Simulation summary

indium(I) chloride (InCl) (space group Cmcm) by r2SCAN+rVV10 → B/G ratio 2.33, longitudinal sound velocity v_L 2.71 km s⁻¹, speed of sound (transverse waves) 1.41 km s⁻¹, Debye sound velocity v_D 1.58 km s⁻¹, Debye temperature 155 K, minimum lattice contribution to the thermal conductivity 0.33 W m⁻¹ K⁻¹
Gd2Te4O11 (space group C2/c) by r²SCAN → hull distance 0.0 meV per atom, E_coh 4.81 eV per atom, crystal density 6.56 g/cm^3, SOC-corrected formation energy -1.949 eV per atom
hexagonal Re(0001)/rhombohedral NdAlO3(10-14) junction, fit 3 by r2SCAN+rVV10 → shortest nearest-neighbor distance across the interface 2.05 Å, potential step due to the interface dipole 0.997 eV
La5Pt2As (space group I4/mcm) by r²SCAN → bare intraband plasma frequency ħω_p 2.16 eV, smallest principal Drude plasma energy ħω_p 1.44 eV, lowest-energy plasmon 10.94 eV, plasmonic figure of merit −ε′/ε″ at 633 nm 0.50, solar absorptance α_s (opaque) 42 %, T_vis of a 10 nm film 43 %
Tl3Ni2PaO6 (space group C2/m) by r2SCAN+U → hull distance 151 meV per atom, crystal density 9.95 g/cm^3, SOC-corrected formation energy -1.678 eV per atom
SmNiGe3 (space group Cmmm) by r²SCAN → energy below which phonons contribute half of the electrical resistivity at 77 K 12 meV
Ti5Pt3 (space group P-4m2) by HSE → lowest zone-center optical phonon frequency (negative if imaginary) 101.8 cm^-1
CuAlZrS4 (space group Imma), electrons by r2SCAN+SOC (remark: The undoped crystal's own electrons and holes change the coefficient by 10 μV/K or more up to 10¹⁸ per cm³ at 300 K, up to 10¹⁹ at 600 K and up to 10¹⁹ at 900 K, and the second set's often at heavier doping and lower temperature too. Those values hang on the gap, and on giving electrons and holes the same relaxation time. r2SCAN usually makes a gap too narrow. HSE06 gives these bands a gap of 0.86 eV) → highest power factor normalised by the relaxation time at 300 K with a Seebeck coefficient of magnitude no less than 100 microvolts per K 2.1 ×10¹⁰ W/(m K² s), highest power factor normalised by the relaxation time at 600 K with a Seebeck coefficient of magnitude no less than 100 microvolts per K 7.1 ×10¹⁰ W/(m K² s), highest power factor normalised by the relaxation time at 900 K with a Seebeck coefficient of magnitude no less than 100 microvolts per K 19 ×10¹⁰ W/(m K² s)